We ran r²SCAN on MgTiTeO₆ (P4₂nm, #102) and found that its unit cell volume is 193.5 Å³ and its number of atoms in the cell is 18.
We ran PBEsol on Ga2AlB3N2P4 (Cm) and found that its unit cell volume (Z = 2) is 313.4 Å³.
We ran revTPSS on B20 manganese monosilicide and found that its unit cell volume is 88.66 Å³ and its number of atoms in the cell is 8.
We ran r2SCAN+rVV10 on ZrVSbO₇ (P2₁/m, #11) and found that its unit cell volume is 291.2 Å³ and its number of formula units Z is 2.